Computed values

formula; space group; system; theory; remark; surface energy [J/m2]
cubic InSbZr₆ (110) surface; Pm3̄; -; r2SCAN meta-GGA; -; 1.60
MgSnP2; I-42d; (102) surface; r2SCAN+rVV10; -; 0.93
orthorhombic InPd₂ (100) surface; Pnma; outermost layer Pd, subsurface Pd and In; r2SCAN meta-GGA; -; 1.27
cubic AlBe₃Rh₄ (110) surface; Im3̄m; -; r2SCAN meta-GGA; -; 2.38
Co7Al3; P4/mmm; (111) surface; r2SCAN meta-GGA; -; 2.44
orthorhombic BaCsSb (100) surface; Pnma; -; r2SCAN meta-GGA; -; 0.30
orthorhombic Bi₅Te₇Y₆ (201) surface; C222; -; r2SCAN+rVV10; -; 0.59
hexagonal FeGeSc (112̄0) surface; P6̄2m; -; r2SCAN meta-GGA; -; 1.63
Ca16VSi7O32; P1; (100) surface; r2SCAN meta-GGA; -; 1.01
orthorhombic TaV (001) surface; Cmmm; -; r2SCAN meta-GGA; -; 2.53
tetragonal lead nickel vanadate (112) surface; I4₁cd; -; r2SCAN+U; -; 0.87
distorted 1T-niobium ditelluride (401̄) surface; -; outermost layer Te, subsurface Te, Te, Nb and Nb; r2SCAN+rVV10; -; 0.42
Hf2Co6B; Fm-3m; (111) surface, 4.3 Å film; PBEsol+SOC; doubtful: it includes the strain energy of another functional's geometry; 2.76
trigonal BaBr₃Cl₁₁W₆ (101̄0) surface; P31c; -; r2SCAN meta-GGA; -; 0.17
hexagonal Al₃Ba₃In₂ (101̄0) surface; P6₃/mmc; outermost layer a half layer of Ba, subsurface 2 Al; r2SCAN meta-GGA; -; 0.71
orthorhombic GaHf₄N₂ (001) surface; Cmcm; -; r2SCAN meta-GGA; -; 2.13